Simulation summary

1. TiNiP [Pnma]: r2SCAN lowest principal value of ρe-ph at room temperature from the r2SCAN functional 61.58 uOhm cm, ratio of the largest to the smallest principal resistivity calculated with r2SCAN 1.95, phonon-limited resistivity at 77 K from the Ziman formula (r2SCAN) 9.08 uOhm cm, phonon-limited TCR at room temperature 0.391 % per K, electron transport lifetime τtr at room temperature (Drude model, r2SCAN) 11.9 fs, r2SCAN plasma frequency 2.20 eV